Compound; Symmetry; Case; Method; Result
AgBr2; C2/m; -; r2SCAN+rVV10; "unscreened plasma frequency 3.31 eV; rms band velocity at the Fermi level 4.10 ×10⁵ m/s; λ × ρ0 20.0 ×10⁻¹⁶ Ω m²; minimum unscreened plasma frequency 0.40 eV; Drude plasma energy (maximum over directions) 4.95 eV; ρλ along the most favorable axis 9.78 ×10⁻¹⁶ Ω m²"
Ag2GaBSe4; I-4; holes; HSE06 with spin–orbit coupling; "S at carrier concentration 1e+18 cm⁻³ and T = 900 K 760 uV/K; S at carrier concentration 1e+19 cm⁻³ and T = 900 K 562 uV/K; S at carrier concentration 1e+20 cm⁻³ and T = 900 K 366 uV/K; S at carrier concentration 1e+21 cm⁻³ and T = 900 K 177 uV/K"